Calculated properties

1. Ho2RuPt (P4/mmm): DFT-r2SCAN cell volume V (Z = 2) 158.1 Å³
2. ordered Cs0.5Rb0.5O (C2/c): DFT-HSE06 cell volume V (16 atoms) 393.3 Å³, volume per atom 24.58 Å³